Simulation summary

We ran r²SCAN on hexagonal Hf4InC2S (space group P-6m2, No. 187) and found that its unscreened Drude plasma energy is 3.19 eV, its lowest of the three principal unscreened plasma energies is 1.92 eV, its first (lowest) plasmon energy is 20.02 eV, its opaque-surface solar absorptance α_sol is 48 %, its luminous transmittance T_lum for a 10 nm thin film is 30 % and its hyperbolic spectral bandwidth Δ(ħω) is 0.00 eV.
When monoclinic Hf4AuSb (space group C2/m, No. 12) is calculated with r²SCAN, the Re(ε) at 633 nm is 4.2 and the imaginary dielectric function ε_2(633 nm) is 21.
We ran r²SCAN with HSE06 band edges on a fluorine-on-oxygen antisite (F_O) in fluoborite (Mg3(BO3)F3) and found that its (+1/-1) defect level above the top of the valence band is 5.28 eV and its (+1/-1) defect level below the bottom of the conduction band is 2.31 eV.
We ran TPSS on tetragonal Ti5Ni3 (space group P4/mmm, No. 123) (ε_biax = +2.4% in the (001) plane) and found that its theoretical band gap is 0.0 eV.
When tetragonal Mn2FeGeN (space group P4/mmm, No. 123) is calculated with r²SCAN, the g(E_F) is 0.34 per eV per atom.
When orthorhombic Zr2Ti3VO2 (space group Imm2, No. 44) is calculated with HSE, the lowest optical-branch frequency at the BZ center (negative for an imaginary mode) is 149.4 cm^-1.
We ran r²SCAN on rhombohedral BaMg2Ag2Ga2 (space group R-3m, No. 166) and found that its G is 20.1 GPa, its Young's modulus E is 53.0 GPa, its negative ratio of transverse to axial strain is 0.32, its crystallographic density D_x is 5.51 g cm⁻³, its bulk modulus B is 47.7 GPa and its A_U is 3.3.
When melanothallite (Cu2OCl2) is calculated with r²SCAN+U, the ΔE_hull is 0.0 meV/atom and the crystallographic density D_x is 4.03 g cm⁻³. Measurements on it find a density of 4080 kg/m³.
When p-type carriers in rhombohedral ordered Cd0.2Zn0.8Se (space group R3m, No. 160) is calculated with r²SCAN+SOC, the maximum power factor per unit relaxation time (PF/τ) for Seebeck magnitudes ≥ 100 μV/K at 600 K is 7.8 ×10¹⁰ W/(m K² s).
When Sr2NiCu3Ge4 (space group P-4m2) is calculated with r²SCAN, the per-atom electron population of the occupied Ge(4p) states is 3.4 and the Ge 4p-band center vs. E_F (occupied states) is -2.91 eV.
When monoclinic InSe2 (space group C2/m, No. 12) is calculated with HSE06+SOC, the intrinsic carrier conc. (T = 600 K) is 6.6e+15 cm⁻³ and the intrinsic carrier conc. (T = 900 K) is 2.4e+17 cm⁻³.
When monoclinic Na2Pt3O8 (space group C2/m, No. 12) is calculated with r²SCAN, the volume per atom is 13 Å^3/atom.
When a crystalline MoWC2 gate on HfO2 is calculated with r²SCAN (remark: a learned potential made the glass), the vacuum WF of the gate electrode with the dielectric removed is 4.151 eV and the W_sep (unrelaxed) is 1.475 J m⁻².
When Cr4Mn2Al3C3 (space group C2/c) is calculated with r²SCAN, the volume per atom is 11 Å^3/atom.
When SrBiBSe4 (space group C2/m) is calculated with r²SCAN+rVV10 shifted to the HSE06 gap, the theoretical onset energy in excess of the band gap E_g is 0.54 eV, the photon energy hν at the 10 per micron onset of direct absorption is 2.56 eV, the 589 nm absorption coefficient due to k-conserving transitions is 0.039 per μm and the ideal solar cell efficiency for a 0.5 μm thick absorber with direct absorption only is 12.7 %.
We ran r²SCAN on cubic MgTi2O4 (+1% [001] uniaxial strain) and found that its lowest optical-branch frequency at the BZ center (negative for an imaginary mode) is 182.4 cm^-1.
When rhombohedral As2SSe2 (space group R-3m, No. 166) is calculated with rVV10 (remark: without LO-TO splitting), the top zone-centre optical mode is 245 cm^-1.
We ran r²SCAN on delta-AuSn (+1% [1-100] uniaxial strain) and found that its electronic DOS in a window of about ±0.2 eV centered on the Fermi energy is 0.318 states/eV per atom, its Fermi-surface average of v_F is 11.96 10⁵ m/s, its energy difference ΔE with respect to the unstrained lattice is 0.428 meV/atom and its axial stress under uniaxial loading (tensile positive) is 0.569 GPa.
We ran r²SCAN on InScGe2O7 (space group C2) and found that its speed of sound (shear waves, polycrystal) is 3.357 km/s and its Debye temperature Θ_D from the average sound velocity is 479.5 K.
When the phosphorus-nitrogen pair (P_In–N_P) in InP is calculated with r²SCAN, the (+2/0) defect level above the top of the valence band is 0.39 eV.
We ran r²SCAN+rVV10 on Rb2Y2HfSe6 (space group C2/m) and found that its E(VB) − E(VB−1) is 0.00 eV.
We ran HSE on triclinic C14H18N2O4S (space group P-1, No. 2) and found that its theoretical band gap is 4.0 eV.
When trigonal BaCaVF6 (space group P-31c, No. 163) is calculated with r²SCAN+U, the depth of the other spin channel's band edge below the valence band maximum is 5.16 eV and the onset of opposite-spin states above the bottom of the conduction band is 0.19 eV.
When Ca5GaGe2 (space group I4/mcm) is calculated with r²SCAN (remark: metallic, and in good metals electrons carry most of the heat), the B/G ratio is 1.46, the longitudinal sound velocity is 4.85 km/s, the transverse sound velocity is 2.90 km/s, the mean sound velocity v_m is 3.21 km/s, the T_Debye is 314 K and the glass limit of κ_lat is 0.64 W/m-K.
When tetragonal SrHg2F8 (space group I422, No. 97) is calculated with HSE, the theoretical band gap is 2.4 eV.
We ran r²SCAN+U and HSE06 on cubic Bi12CoO20 (space group I23, No. 197) and found that its maximum squared thickness-shear coupling factor is 13.7 %, its largest effective e_31 of a substrate-clamped film is 1.72 C/m² and its (e_31,f²/ε)_max is 6.9 GPa.
We ran r²SCAN on monoclinic W2Rh3Pt3 (space group Pm, No. 6) (remark: metallic, and in good metals electrons carry most of the heat) and found that its B/G ratio is 2.77, its longitudinal sound velocity is 5.04 km/s, its transverse sound velocity is 2.49 km/s, its mean sound velocity v_m is 2.79 km/s, its T_Debye is 340 K and its glass limit of κ_lat is 0.93 W/m-K.
We ran r²SCAN on Cu6AuSi2 (space group C2/m) and found that its 400–700 nm absorption cross section per volume of a sphere in water in the small-particle limit is 17 μm²/μm³ and its 700–1350 nm absorption cross section per volume of a sphere in water in the small-particle limit is 5.4 μm²/μm³.
When p-type carriers in filled skutterudite ThFe4P12 is calculated with HSE06+SOC, the Seebeck coefficient (1e+18 cm⁻³ doping, 300 K) is 325 uV/K, the Seebeck coefficient (1e+19 cm⁻³ doping, 300 K) is 145 uV/K and the Seebeck coefficient (1e+20 cm⁻³ doping, 300 K) is 42 uV/K.
When tetragonal Al2S3 (space group I41md, No. 109) is calculated with GGA-PBEsol, the K_0 is 31 GPa.
When BaSi6 (space group Im-3m) is calculated with r²SCAN, the per-atom electron population of the occupied Ba(5p) states is 6.0, the Ba 5p-band center vs. E_F (occupied states) is -14.87 eV, the per-atom electron population of the occupied Si(3p) states is 2.9 and the Si 3p-band center vs. E_F (occupied states) is -4.52 eV.
We ran r²SCAN on cubic HfVFe4 (space group F-43m, No. 216) and found that its average QTAIM charge of Hf is 1.40 e, its average QTAIM charge of V is 0.79 e and its average QTAIM charge of Fe is -0.55 e.